| Crystal | Symmetry | Method | Remark | Result |
|---|---|---|---|---|
| α-titanium | - | EAM (force field) | - | unit-cell volume (2 atoms) 35.73 Å³ |
| Sr2HfTiO6 | Pmm2 | PBEsol | - | unit-cell volume 129.1 Å³; number of atoms in the cell 10 |
| Li2HfO3 | C2/c | r2SCAN0 | - | cell volume V (Z = 4) 235.7 Å³ |
| Lu4N2TeSSe | Cm | PBEsol | - | volume of the conventional unit cell 380.1 Å³; number of formula units Z 2; volume per atom 21.12 Å³ |
| ScInN₂ | P4/mmm, No. 123 | PBEsol | - | cell volume V 47.76 Å³; number of formula units Z 1 |
| Sr₂Au₄ZnGaIn₂ | C222, No. 21 | r²SCAN | - | cell volume (20 atoms) 464.1 Å³ |
| Zn₃InAlO₆ | R3m, No. 160 | MACE-MPA-0 (machine-learned potential) | - | volume of the conventional unit cell (hexagonal axes, 33 atoms) 394.4 Å³ |
| GaY₂N₃ | P3m1, No. 156 | LDA | - | unit cell volume (6 atoms) 92.09 Å³; volume per atom 15.35 Å³ |
| MgZr₂Cu₆ | P6/mmm, No. 191 | r²SCAN | - | unit cell volume 133.9 Å³; number of atoms in the cell 9 |
| Fe₃Ni₅ | Pmm2, No. 25 | MACE-MPA-0 (machine-learned potential) | - | unit cell volume (Z = 1) 90.88 Å³ |
| MgCd₂Zn₃S₆ | P31m, No. 157 | MACE-MPA-0 (machine-learned potential) | - | volume of the unit cell (12 atoms) 271.5 Å³ |
| RbKHgO₂ | I4mm, No. 107 | PET-MAD-S 1.6 (machine-learned potential) | - | conventional cell volume 229.3 Å³; number of formula units Z 2 |
| chromium tetrafluoride (CrF₄) | R3̄, No. 148 | r²SCAN | - | unit cell volume (hexagonal axes, 45 atoms) 572.4 Å³; volume per atom 12.72 Å³ |
| B2 uranium arsenide | - | r²SCAN | - | volume of the conventional unit cell 44.22 Å³; number of formula units Z 1; volume per atom 22.11 Å³ |
| ZrAuGa | F4̄3m, No. 216 | HSE06 | - | unit cell volume 245.1 Å³; number of atoms in the cell 12 |
| LiNi4Sn4Ge | P3m1 | r²SCAN | - | unit-cell volume 171.1 Å³; number of atoms in the cell 10; volume per atom 17.11 Å³ |
| MnAs₂ | Pnnm, No. 58 | r²SCAN | - | cell volume V 111.0 Å³; number of atoms in the cell 6 |
| C | Fd-3m | non-SCC DFTB+LJ (tight binding) | - | unit cell volume (8 atoms) 46.48 Å³; volume per atom 5.810 Å³ |
| AlBNP | Cm | PBEsol | - | unit cell volume 189.1 Å³; number of formula units Z 4 |
| In₂Ti₂O₇ | C2/m, No. 12 | r²SCAN | - | cell volume V (22 atoms) 301.2 Å³; volume per atom 13.69 Å³ |
| CuAl3As2Se2 | P-4m2 | LDA | - | conventional cell volume 172.3 Å³; number of formula units Z 1 |
| NiZn₈ | I4/mmm, No. 139 | HSE03 | - | cell volume (18 atoms) 251.9 Å³ |
| PbSn₄S₅ | I4/mmm, No. 139 | MACE-MPA-0 (machine-learned potential) | - | cell volume (Z = 2) 510.9 Å³; volume per atom 25.55 Å³ |
| strontium iron niobate (Sr₂FeNbO₆) | P2₁/c, No. 14 | PBEsol | not the ground state | cell volume V 246.6 Å³; number of atoms in the cell 20 |